Calculated properties

[GGA-PBE] tetragonal CaPbSe₂ (P4/mmm): lowest ω_opt(Γ) (< 0 if imaginary) = 48.06 cm^-1
[RPBE] tetragonal BaMg₄ (I4/mmm): lowest ω_opt(Γ) (< 0 if imaginary) = 78.77 cm^-1
[PET-OMat-S (machine-learned potential)] rhombohedral NaN₃: lowest ω_opt(Γ) (< 0 if imaginary) = 122.1 cm^-1
[GFN1-xTB (tight binding)] GaAlP2 (P3m1): lowest ω_opt(Γ) (< 0 if imaginary) = 82.21 cm^-1
[r²SCAN] tetragonal ordered Ta₀.₅Nb₀.₅C (P4/mmm): lowest ω_opt(Γ) (< 0 if imaginary) = 181.8 cm^-1
[PET-OMat-S (machine-learned potential)] trigonal Ir₂CuAl (P3m1): lowest ω_opt(Γ) (< 0 if imaginary) = 81.77 cm^-1
[LDA] tetragonal SnO₂ (P4₂/nmc): lowest ω_opt(Γ) (< 0 if imaginary) = -54.62 cm^-1
[GGA-PBEsol] W4Al2CN (P-3m1): lowest ω_opt(Γ) (< 0 if imaginary) = 30.36 cm^-1
[PET-OMat-S (machine-learned potential)] w-InN, uniaxial strain ∥ [11̄00]: -0.75%: lowest ω_opt(Γ) (< 0 if imaginary) = 87.60 cm^-1
[GGA-PBEsol] PdAuSiSb (P3m1): lowest ω_opt(Γ) (< 0 if imaginary) = 52.72 cm^-1
[r²SCAN] NiCuAl2 (P4/mmm): lowest ω_opt(Γ) (< 0 if imaginary) = 157.2 cm^-1, phonon-induced electrical resistivity parallel to the basal plane at 300 K = 5.529 micro-ohm cm, phonon contribution to the c-axis resistivity at 300 K = 6.074 micro-ohm cm, electron-phonon coupling strength λ = 0.229, electron mean free path (EMFP) at 300 K = 23.20 nm
[PET-MAD-S 1.6 (machine-learned potential)] tetragonal LiPbN (P4₂/mmc), at 6 gigapascals: lowest ω_opt(Γ) (< 0 if imaginary) = -173.6 cm^-1
[RPBE] ε-TiH₂ (I4/mmm), shear strain of +3.38% between the [001] and [110] directions: lowest ω_opt(Γ) (< 0 if imaginary) = 1036 cm^-1
[r²SCAN] trigonal TaTiSi (P3m1): lowest ω_opt(Γ) (< 0 if imaginary) = 106.6 cm^-1
[PW91] tetragonal RuCuTi₂ (P4/mmm): lowest ω_opt(Γ) (< 0 if imaginary) = 135.5 cm^-1
[PET-MAD-S 1.6+D3(BJ) (machine-learned potential)] tetragonal RbN₃ (P4/mmm): lowest ω_opt(Γ) (< 0 if imaginary) = 109.1 cm^-1
[PET-OMat-S (machine-learned potential)] orthorhombic W₆Mo (Fmmm): lowest ω_opt(Γ) (< 0 if imaginary) = 56.33 cm^-1
[MACE-MPA-0 (machine-learned potential)] tetragonal HfZrV₂N₄ (P4/mmm): lowest ω_opt(Γ) (< 0 if imaginary) = 85.59 cm^-1
[GGA-PBEsol] vacancy-ordered double perovskite Rb₂PtCl₆: lowest ω_opt(Γ) (< 0 if imaginary) = 48.64 cm^-1
[GGA-PBEsol] rutile PbO₂: lowest ω_opt(Γ) (< 0 if imaginary) = 13.61 cm^-1
[GGA-PBEsol] TiTaMoAl (P4mm): lowest ω_opt(Γ) (< 0 if imaginary) = 136.3 cm^-1, phonon-induced electrical resistivity parallel to the basal plane at 300 K = 29.85 micro-ohm cm, phonon contribution to the c-axis resistivity at 300 K = 31.10 micro-ohm cm, electron-phonon coupling strength λ = 0.261, electron mean free path (EMFP) at 300 K = 7.735 nm
[MACE-MPA-0 (machine-learned potential)] trigonal TaSiN₂ (P3m1): lowest ω_opt(Γ) (< 0 if imaginary) = 158.0 cm^-1
[GGA-PBEsol] antifluorite Mg2Sn (Fm-3m), -1% biaxial strain in the (001) plane: lowest ω_opt(Γ) (< 0 if imaginary) = 194.4 cm^-1
[PET-OMat-S (machine-learned potential)] tetragonal TiHfCN (P4/mmm): lowest ω_opt(Γ) (< 0 if imaginary) = 222.1 cm^-1